[r2SCAN+rVV10] Bi2Ge3Te6 [R3m]: volume of the unit cell (hexagonal axes) = 999.9 Å³, number of atoms in the cell = 33
[PBEsol] Cu3In5Sn3Sb [Amm2]: unit cell volume (24 atoms) = 558.7 Å³
[MS2] pyrochlore neodymium zirconate: volume of the unit cell (Z = 8) = 1214 Å³
[r2SCAN+D4] SbAsO4 [P21/m]: cell volume V (Z = 2) = 177.4 Å³, volume per atom = 14.78 Å³